First-principles data

Q: What does r2SCAN meta-GGA give for Ba1 In2 Mg2 [I4/mmm]?
A: The distance to the convex hull is 0.0 meV/atom, the cohesive energy (E_coh) is 2.47 eV atom⁻¹, the DOS at the Fermi level is 0.44 per eV per atom, the bare electronic specific heat coefficient γ is 5.15 mJ/(mol K²) and the mass density is 4.62 g/cc.

Task: estimate the r2SCAN meta-GGA result for Au3 Ca2 Mg5 [Cmc2₁].
Answer: distance to the convex hull 34 meV/atom, cohesive energy (E_coh) 2.85 eV atom⁻¹, DOS at the Fermi level 0.45 per eV per atom, bare electronic specific heat coefficient γ 10.7 mJ/(mol K²), mass density 5.85 g/cc and formation energy with SOC -0.567 eV atom⁻¹

Q: What does r2SCAN+rVV10 give for BaSrMgS3 [Pnma]?
A: The heat capacity Cv at 50 K is 42.0 J/(mol K), the heat capacity Cv at 100 K is 89.4 J/(mol K), the heat capacity Cv at 200 K is 126.6 J/(mol K), the heat capacity Cv at 298 K is 138.0 J/(mol K), the heat capacity Cv at 600 K is 146.4 J/(mol K) and the heat capacity Cv at 1000 K is 148.8 J/(mol K).

Task: estimate the r2SCAN meta-GGA result for Ag1 Au9 Mg2 [P4/mmm].
Answer: distance to the convex hull 8 meV/atom, cohesive energy (E_coh) 3.38 eV atom⁻¹, DOS at the Fermi level 0.28 per eV per atom, bare electronic specific heat coefficient γ 7.9 mJ/(mol K²), mass density 15.41 g/cc and formation energy with SOC -0.291 eV atom⁻¹

Q: What does r2SCAN meta-GGA give for In2 Pt3 Rh1 Y2 [P3m1]?
A: The distance to the convex hull is 28 meV/atom, the cohesive energy (E_coh) is 5.42 eV atom⁻¹, the DOS at the Fermi level is 0.41 per eV per atom, the bare electronic specific heat coefficient γ is 7.76 mJ/(mol K²), the mass density is 11.38 g/cc and the formation energy with SOC is -0.959 eV atom⁻¹.

Task: estimate the r2SCAN meta-GGA result for amorphous Al90La10 (remark: a learned potential made the glass).
Answer: phonon contribution to the entropy at 300 K 3.55 k_B per atom and zero-point vibrational energy (ZPVE) 38.3 meV/atom

Task: estimate the r2SCAN+rVV10 result for S2 Te1 Y4 [R3̄m].
Answer: distance to the convex hull 39 meV/atom, cohesive energy (E_coh) 5.47 eV atom⁻¹, DOS at the Fermi level 0.33 per eV per atom, bare electronic specific heat coefficient γ 5.46 mJ/(mol K²), mass density 5.11 g/cc and formation energy with SOC -1.753 eV atom⁻¹

Task: estimate the r2SCAN meta-GGA result for Au4 Mn1 Pd4 [I4/mmm].
Answer: distance to the convex hull 14 meV/atom, cohesive energy (E_coh) 3.93 eV atom⁻¹, DOS at the Fermi level 0.34 per eV per atom, bare electronic specific heat coefficient γ 7.11 mJ/(mol K²), mass density 14.61 g/cc and formation energy with SOC -0.240 eV atom⁻¹

Q: What does r2SCAN+rVV10 give for Au2 O10 Se3 [Cmc2₁]?
A: The 50 K vibrational entropy is 42 J/(mol K), the 100 K vibrational entropy is 111 J/(mol K), the 200 K vibrational entropy is 234 J/(mol K), the 298 K vibrational entropy is 333 J/(mol K), the 600 K vibrational entropy is 552 J/(mol K) and the 1000 K vibrational entropy is 730 J/(mol K).

Task: estimate the r2SCAN meta-GGA result for Au6 Mg1 Pd1 [Fmmm].
Answer: distance to the convex hull 19 meV/atom, cohesive energy (E_coh) 3.54 eV atom⁻¹, DOS at the Fermi level 0.30 per eV per atom, bare electronic specific heat coefficient γ 5.60 mJ/(mol K²), mass density 15.98 g/cc and formation energy with SOC -0.253 eV atom⁻¹

Q: What does PBEsol+DMFT give for VPd6Au2 [C2/m]?
A: The γ is 37.764 mJ/(mol K²).

Q: What does r2SCAN meta-GGA give for Pd1 Ru4 Y5 [P4/mmm]?
A: The distance to the convex hull is 17 meV/atom, the cohesive energy (E_coh) is 5.43 eV atom⁻¹, the DOS at the Fermi level is 0.49 per eV per atom, the bare electronic specific heat coefficient γ is 11.6 mJ/(mol K²) and the mass density is 7.99 g/cc.

Task: estimate the r2SCAN meta-GGA result for Ba1 Cu1 Ga2 [Cmcm].
Answer: distance to the convex hull 23 meV/atom, cohesive energy (E_coh) 3.31 eV atom⁻¹, DOS at the Fermi level 0.41 per eV per atom, bare electronic specific heat coefficient γ 3.84 mJ/(mol K²) and mass density 6.19 g/cc

Q: What does PBEsol+DMFT give for Co1 Ni4 Si3 Y2 [P4̄m2]?
A: The γ is 44.46 mJ/(mol K²).

Task: estimate the r2SCAN meta-GGA result for Ag1 Al4 Mg1 [C2/m].
Answer: distance to the convex hull 108 meV/atom, cohesive energy (E_coh) 3.13 eV atom⁻¹, DOS at the Fermi level 0.32 per eV per atom, bare electronic specific heat coefficient γ 4.62 mJ/(mol K²) and mass density 3.89 g/cc

Q: What does r2SCAN meta-GGA give for As3 Ga4 P1 [I4̄2m]?
A: The lowest optical phonon frequency at Γ (imaginary shown as negative) is 88.12 cm^-1, the average linear CTE at 300 K is 5.758 ppm/K, the Grüneisen γ(300 K) is 0.773, the Cp (300 K) is 183.36 J/(mol K) and the standard entropy at 298.15 K is 244.24 J/(mol K).

Q: What does r2SCAN meta-GGA give for Au3 Pd4 Sb2 [C2/m]?
A: The distance to the convex hull is 81 meV/atom, the cohesive energy (E_coh) is 3.75 eV atom⁻¹, the DOS at the Fermi level is 0.29 per eV per atom, the bare electronic specific heat coefficient γ is 6.21 mJ/(mol K²), the mass density is 13.36 g/cc and the formation energy with SOC is -0.210 eV atom⁻¹.

Task: estimate the PBEsol+DMFT result for MnP-type PdSi [Pnma].
Answer: γ 1.096 mJ/(mol K²)

Task: estimate the PBEsol, harmonic, at constant volume result for Dy1 In1 Ni1 [P6̄2m] (element: Ni).
Answer: harmonic lattice specific heat at 298 K computed with the PBEsol functional 72.6 J/(mol K)

Q: What does PBEsol+DMFT give for CaNi2Al [R-3m]?
A: The γ is 6.948 mJ/(mol K²).

Q: What does PBEsol+DMFT give for Cr2P [Pnma]?
A: The γ is 27.069 mJ/(mol K²).

Task: estimate the r2SCAN meta-GGA result for 3R-AgInO₂.
Answer: average linear CTE at 300 K 5.969 ppm/K, Grüneisen γ(300 K) 0.950, Cp (300 K) 82.60 J/(mol K) and standard entropy at 298.15 K 104.72 J/(mol K)

Task: estimate the r2SCAN meta-GGA result for Hf2 Mg1 Sc3 [P4/mmm].
Answer: distance to the convex hull 38 meV/atom, cohesive energy (E_coh) 4.40 eV atom⁻¹, DOS at the Fermi level 1.03 per eV per atom, bare electronic specific heat coefficient γ 14.52 mJ/(mol K²), mass density 6.10 g/cc and formation energy with SOC 0.017 eV atom⁻¹

Q: What does r2SCAN meta-GGA give for Nd1 O9 P3 [C222₁]?
A: The 50 K vibrational entropy is 21 J/(mol K), the 100 K vibrational entropy is 64 J/(mol K), the 200 K vibrational entropy is 148 J/(mol K), the 298 K vibrational entropy is 221 J/(mol K), the 600 K vibrational entropy is 390 J/(mol K) and the 1000 K vibrational entropy is 538 J/(mol K).

Q: What does r2SCAN meta-GGA give for Al2 Hg1 Li8 [R3̄m]?
A: The distance to the convex hull is 17 meV/atom, the cohesive energy (E_coh) is 2.02 eV atom⁻¹, the DOS at the Fermi level is 0.37 per eV per atom, the bare electronic specific heat coefficient γ is 9.6 mJ/(mol K²), the mass density is 2.76 g/cc and the formation energy with SOC is -0.195 eV atom⁻¹.

Task: estimate the r2SCAN+rVV10 result for amorphous Hf₀.₉₂Al₀.₀₈O₁.₂₆₁N₀.₄₆₆ (remark: a learned potential made the glass).
Answer: phonon contribution to the entropy at 300 K 2.43 k_B per atom and zero-point vibrational energy (ZPVE) 69.1 meV/atom

Q: What does PBEsol+DMFT give for La2CoRhSi6 [Amm2]?
A: The γ is 8.17 mJ/(mol K²).

Q: What does r2SCAN+rVV10 give for Ge1 La6 Sb2 Se3 [C2/m]?
A: The distance to the convex hull is 25 meV/atom, the cohesive energy (E_coh) is 5.43 eV atom⁻¹, the DOS at the Fermi level is 0.35 per eV per atom, the bare electronic specific heat coefficient γ is 10.0 mJ/(mol K²), the mass density is 6.21 g/cc and the formation energy with SOC is -1.837 eV atom⁻¹.

Task: estimate the r2SCAN meta-GGA result for Rh6GaAl5 [Cmmm].
Answer: distance to the convex hull 1 meV/atom, cohesive energy (E_coh) 5.55 eV atom⁻¹, DOS at the Fermi level 0.24 per eV per atom, bare electronic specific heat coefficient γ 6.7 mJ/(mol K²) and mass density 8.58 g/cc

Q: What does PBEsol+DMFT give for Sn1 Ti3 [Pm3̄n]?
A: The γ is 21.112 mJ/(mol K²).

Task: estimate the r2SCAN meta-GGA result for C4 O1 Sc8 [R3̄m].
Answer: distance to the convex hull 24 meV/atom, cohesive energy (E_coh) 6.08 eV atom⁻¹, DOS at the Fermi level 0.30 per eV per atom, bare electronic specific heat coefficient γ 9.2 mJ/(mol K²) and mass density 3.45 g/cc

Q: What does r2SCAN+rVV10 give for La5AsP4 [Immm]?
A: The distance to the convex hull is 2 meV/atom, the cohesive energy (E_coh) is 5.66 eV atom⁻¹, the DOS at the Fermi level is 0.018 per eV per atom, the bare electronic specific heat coefficient γ is 0.4 mJ/(mol K²) and the mass density is 5.29 g/cc.